DFT results

Calculations on the La-Pd-In compound La2PdIn2 in C2/m, #12 with PET-OMat-S (machine-learned potential) yield a unit cell volume of 586.3 Å³ and a number of formula units Z of 4.
With r2SCAN+D4, we obtain for ordered Br0.5Cl0.5O2 in P21, #4 a unit cell volume of 220.3 Å³ and a number of atoms in the cell of 12.